Calculated properties

Zr₃Au₂Zn₄ (space group C2/m, #12), (001) surface plane, 14.0 Å slab / hybrid DFT (HSE06) (remark: doubtful: it includes the strain energy of another functional's geometry) / γ_surf 1.41 J/m^2
Gd2CrNiSi4 (space group Pmmn), (001) surface / DFT (r2SCAN) / γ_surf 1.57 J/m^2